First-principles data

r2SCAN+U+rVV10 run on Ni(H2PO4)2·2H2O (space group P21/c) finished: ⟨V_Bader⟩(Ni) = 9.0 Å³, ⟨V_Bader⟩(H) = 1.4 Å³, ⟨V_Bader⟩(P) = 2.8 Å³, ⟨V_Bader⟩(O) = 15.5 Å³
DFT (r2SCAN) run on Na4CrRh3S8 (space group R-3m) finished: ⟨V_Bader⟩(Na) = 9.0 Å³, ⟨V_Bader⟩(Cr) = 9.8 Å³, ⟨V_Bader⟩(Rh) = 14.3 Å³, ⟨V_Bader⟩(S) = 24.3 Å³